PBE0 gives interstitial F next to interstitial F in α-quartz SiO2 (space group P3221) (remark: F_i can rearrange into a lower defect) a binding energy (positive if they attract) (F_i(-1) + F_i(-1) → F_i–F_i(-2)) of -0.39 eV.
DFT (r2SCAN) gives ErNiB4 (space group Pbam, No. 55) a mean Bader charge (Er) of 1.72 e, a mean Bader charge (Ni) of 0.22 e and a mean Bader charge (B) of -0.49 e.
DFT (r2SCAN) predicts that ordered Ba1.5Sr2.5Cu3CoO12 (space group Cm, No. 8) has an energy of formation of -1.61 eV per atom.
HSE06 with spin–orbit coupling predicts that a Ga0.5625Al0.4375P/AlP0.9375As0.0625 heterostructure, coherently strained to (001)-oriented Al0.3125Ga0.6875P has an electron barrier from the first layer into the second of -0.356 eV, a hole barrier from the first layer into the second of 0.274 eV, a calculated first layer's gap of 2.233 eV and a calculated second layer's gap of 2.151 eV.
hybrid DFT (HSE06) gives NiTcBr6 (space group P-31m, No. 162) a sizes of the largest moments within atomic spheres (Tc) of 2.26 μB and a sizes of the largest moments within atomic spheres (Ni) of 1.59 μB.
r2SCAN+U predicts that Ni4TiO6 (space group Fddd, No. 70) has a bulk modulus of 174 GPa.
r2SCAN+rVV10 predicts that amorphous Ga7Te85Se8 (remark: a learned potential made the glass) has a density of 5.609 g/cm³, a Young's modulus of 19.6 GPa, a mean coordination of 2.40, a mean bond length of 2.767 Å and a formation energy of 0.0283 eV/atom.
r2SCAN+rVV10 gives SnTeSe4 (space group C2/m) (at 600 K) a frequency below which heat is carried (50%) of 36 cm-1 and a frequency below which heat is carried (90%) of 99 cm-1.
SevenNet-0+D3(BJ) (machine-learned potential) gives F (space group Fmmm) (at 2 GPa) (remark: without LO-TO splitting) a top optical phonon of 1004 cm⁻¹.
HSE06 with spin–orbit coupling gives yttrium diselenide (space group P21/c, No. 14) a undoped conductivity over relaxation time (300 K) of 0.00012 ×10¹⁸ per Ω m s, a undoped conductivity over relaxation time (600 K) of 0.057 ×10¹⁸ per Ω m s and a undoped conductivity over relaxation time (900 K) of 0.55 ×10¹⁸ per Ω m s.
r2SCAN with HSE06 band edges predicts that a vacancy on the silicon sublattice in LiSi2N3 (space group Cmc21, No. 36) has a unpaired electrons (charge -3) of 1 and a unpaired electrons (charge -4) of 0.00.
r2SCAN with HSE06 band edges gives antisite sulfur on the arsenic sublattice in ZnGa4As4S (space group R3m, No. 160) (3a site at x = 0, y = 0, z = 0.95, growth conditions giving the lowest defect formation energy) a formation energy with Fermi level at valence band top (charge +1) of -0.44 eV, a formation energy with Fermi level at valence band top (charge 0) of 0.97 eV and a formation energy with Fermi level at valence band top (charge -1) of 3.09 eV.